Calculated properties

With G0W0@r2SCAN, with r2SCAN's spin-orbit correction, we obtain for wurtzite GaN in P63mc (light: 405, lifetime: 1, gap: G0W0, bands: semilocal) a theoretical band gap in the cell of 3.50 eV. When it is measured, the band gap is 3.4 eV (wurtzite, at Γ).

Calculations on Ag2BrI3 in P-1, #2 with HSE06, with r2SCAN's spin-orbit correction yield a theoretical band gap in the cell of 1.47 eV.